First-principles data

Compound & Symmetry & Method & Conventional cell volume (Z = 2) [Å³] \\
\hline
Rb$_{3}$RhO$_{4}$ & I4/mmm, #139 & r²SCAN & 313.3 \\